When tungsten hemiboride (W2B) (I4/mcm) is calculated with DFT-r2SCAN, the cell volume V is 147.6 Å³ and the number of atoms in the cell is 12. When Ba4RhAsCl2 (P2/m) is calculated with r2SCAN+D3(BJ), the cell volume V is 274.7 Å³, the number of formula units Z is 1 and the volume per atom is 34.34 Å³. We ran DFT (LDA) on PdIn (R-3m) and found that its cell volume V (hexagonal axes) is 99.09 Å³ and its number of formula units Z is 3. We ran HSEsol on CsScTe2 (I-42d) and found that its cell volume V is 702.6 Å³ and its number of atoms in the cell is 16. We ran r2SCAN+U on AgVF7 (P21) and found that its cell volume V is 272.2 Å³ and its number of formula units Z is 2. We ran DFT-r2SCAN on Ni2GeS4 (I-42m) and found that its cell volume V (14 atoms) is 260.5 Å³. When RbKAu2Te2 (Pmma) is calculated with r2SCAN+rVV10, the cell volume V is 410.9 Å³, the number of formula units Z is 2 and the volume per atom is 34.24 Å³. When GdScO3 (P3m1) is calculated with SevenNet-0 (machine-learned potential), the cell volume V is 64.92 Å³ and the number of atoms in the cell is 5. When Hg2Zn2Se2TeS (R3m) is calculated with r2SCAN+D3(BJ), the cell volume V (hexagonal axes) is 629.0 Å³ and the number of atoms in the cell is 24. We ran DFT-r2SCAN on Zn4Se3S (P-43m) and found that its cell volume V is 175.4 Å³ and its number of atoms in the cell is 8. We ran DFT-r2SCAN on Na3Mn2SbO6 (C2/m) and found that its cell volume V (Z = 2) is 280.1 Å³ and its volume per atom is 11.67 Å³. We ran DFT-PBE on In6As2PSb3 (P31m) and found that its cell volume V is 389.0 Å³ and its number of atoms in the cell is 12. When Sn6CuTeSe (P-6) is calculated with DFT-PBEsol, the cell volume V is 226.2 Å³ and the number of atoms in the cell is 9. When LuCo (Cmcm) is calculated with PET-OMat-S (machine-learned potential), the cell volume V is 149.4 Å³ and the number of atoms in the cell is 8. When stannous sulfide (SnS) (Ama2) is calculated with r2SCAN+rVV10, the cell volume V is 195.3 Å³, the number of formula units Z is 4 and the volume per atom is 24.41 Å³. When Sn2SSe3 (P3m1) is calculated with r2SCAN+D3(BJ), the cell volume V is 146.3 Å³, the number of atoms in the cell is 6 and the volume per atom is 24.38 Å³. We ran DFT-HSE06 on Ca2MgPt4Ge3 (P-4m2) and found that its cell volume V is 190.6 Å³ and its number of formula units Z is 1. We ran DFT-r2SCAN on NpCoGe (Pnma) and found that its cell volume V is 214.0 Å³ and its number of atoms in the cell is 12. We ran DFT-r2SCAN on TlV8Se14S2 (P2/m) and found that its cell volume V is 638.8 Å³ and its number of atoms in the cell is 25. When Ge2N2O (Cmc21) is calculated with DFT-r2SCAN, the cell volume V (20 atoms) is 276.1 Å³ and the volume per atom is 13.80 Å³. When FePtMn2Ni4 (Amm2) is calculated with SevenNet-0 (machine-learned potential), the cell volume V (Z = 2) is 189.3 Å³ and the volume per atom is 11.83 Å³. We ran MACE-MPA-0 (machine-learned potential) on Pb3HgSeTe3 (Amm2) and found that its cell volume V is 558.5 Å³, its number of atoms in the cell is 16 and its volume per atom is 34.90 Å³. We ran DFT-r2SCAN on MgIn2ZrN4 (Pmn2_1) and found that its cell volume V (16 atoms) is 237.4 Å³ and its volume per atom is 14.84 Å³. When LiMn2GaGe2 (P4mm) is calculated with DFT-r2SCAN, the cell volume V is 97.44 Å³ and the number of formula units Z is 1. We ran r2SCAN+SOC on Hf2Ta2CN (Cmmm) and found that its cell volume V is 176.2 Å³, its number of atoms in the cell is 12 and its volume per atom is 14.68 Å³. We ran DFT-r2SCAN on ZnBe3Te4 (P-43m) and found that its cell volume V is 192.9 Å³ and its number of formula units Z is 1. When SbAs7O12 (P1) is calculated with r2SCAN+D3(BJ), the cell volume V is 307.4 Å³, the number of atoms in the cell is 20 and the volume per atom is 15.37 Å³. When Cs2CuYCl6 (Fm-3m) is calculated with rev-vdW-DF2, the cell volume V is 1123 Å³ and the number of atoms in the cell is 40. When Li2Mn2GeAs (P4mm) is calculated with DFT-r2SCAN, the cell volume V is 102.2 Å³ and the number of formula units Z is 1. When LiZnNb3O9 (P3c1) is calculated with DFT-r2SCAN, the cell volume V (Z = 2) is 326.2 Å³. We ran DFT-r2SCAN on CaMg13 (Fm-3c) and found that its cell volume V (112 atoms) is 2830 Å³. When B1 yttrium monoselenide is calculated with DFT-HSE06, the cell volume V (8 atoms) is 188.3 Å³ and the volume per atom is 23.53 Å³.